Simulation summary

| Compound | Space group | expt. | Theory | Remark | Formation energy from the elements [eV atom⁻¹] |
|---|---|---|---|---|---|
| Se<sub>4</sub>Zr<sub>5</sub> | I4/m | - | r²SCAN | - | -1.28 |
| Sr3PbSn2O9 | P-3m1 | - | HSE | - | -2.06 |
| Ti2Zn3Ga3 | Pmmm | - | r²SCAN | - | -0.41 |
| cooperite (platinum(II) sulfide) | - | formation enthalpy = -20.18 kcal/mol (298 K) | r²SCAN | - | -0.55 |
| Cs2H2SSe | P-1 | - | r²SCAN | - | -0.89 |
| aluminum antimonide | Pa-3 | AlSb (F-43m): formation enthalpy = -12.034 kcal/mol (298 K) | r²SCAN+rVV10 | - | -0.12 |
| Ag<sub>5</sub>Zn<sub>3</sub> | P4/mmm | - | r²SCAN | - | -0.03 |
| LaAu2GaAl | P4/nmm | - | r²SCAN | - | -0.81 |
| Rb3KGa4H4 | Pm | - | GGA-PBEsol | - | -0.18 |
| HfMoN<sub>2</sub> | P6<sub>3</sub>/mmc | - | r²SCAN | - | -0.87 |
| B<sub>2</sub>CaCo<sub>2</sub>LaNi<sub>6</sub> | Cmmm | - | r²SCAN | - | -0.28 |
| La<sub>2</sub>NiPdPt<sub>8</sub> | P6<sub>3</sub>/mmc | - | MACE-MPA-0 (machine-learned potential) | - | -0.71 |
| B<sub>2</sub>Cr<sub>2</sub>Ir | Immm | - | r²SCAN | - | -0.27 |
| Pd8GaGe2 | C2/m | - | r²SCAN | - | -0.47 |
| BaCd<sub>3</sub>Te<sub>4</sub> | P4/mmm | - | MACE-MPA-0 (machine-learned potential) | - | -0.59 |
| 1T-platinum disulfide | P-3m1 | formation enthalpy = -26 kcal/mol (298 K) | B3LYP | it relaxed far from the starting structure | -0.43 |
| AgCaCl<sub>5</sub>Hg | C2/c | - | r²SCAN+rVV10 | - | -1.45 |
| Li2Pd3O4 | Immm | - | r²SCAN | - | -1.05 |
| NbPb<sub>2</sub>TaY<sub>2</sub> | P-4m2 | - | HSE | - | -0.32 |
| Os<sub>2</sub>Si | Cmcm | - | r²SCAN | - | -0.15 |
| S<sub>4</sub>SiSn<sub>2</sub> | P2<sub>1</sub>/c | - | r²SCAN+rVV10 | - | -0.62 |
| Pd<sub>2</sub>Sc<sub>3</sub>Zn | P4/mmm | - | GGA-PBEsol | - | -0.73 |
| Ag<sub>2</sub>Cu<sub>2</sub>Te<sub>4</sub>Ti | I-42m | - | vdW-DF-C09 | doubtful: it includes the strain energy of another functional's geometry | -0.10 |
| Nb4SiC2P | P-6m2 | - | SCAN | doubtful: it includes the strain energy of another functional's geometry | -0.75 |
| Ag<sub>3</sub>AtSe | P2<sub>1</sub> | - | r²SCAN+rVV10 | - | -0.11 |
| K<sub>6</sub>MgO<sub>24</sub>P<sub>6</sub>Ta<sub>2</sub> | P-3 | - | r²SCAN+rVV10 | - | -2.68 |
| Hf<sub>4</sub>IrSi | P4/mcc | - | r²SCAN | - | -0.71 |
| AgBCd<sub>2</sub>S<sub>4</sub> | Pmn2<sub>1</sub> | - | r²SCAN | - | -0.57 |
| S<sub>3</sub>SeZn<sub>4</sub> | I-42m | - | r²SCAN+rVV10 | - | -0.93 |
| Ge<sub>4</sub>Ir | P3<sub>1</sub>21 | - | r²SCAN | - | -0.12 |
| Hf<sub>3</sub>InN | Pm-3m | - | PET-OMAD-S (machine-learned potential) | - | -0.89 |
| Br<sub>5</sub>Li<sub>2</sub>Mn | Cm | - | r²SCAN+U+rVV10 | - | -1.26 |